α-BeSO4 by PBE+D3(BJ) → unit-cell volume 139.5 Å³, number of atoms in the cell 12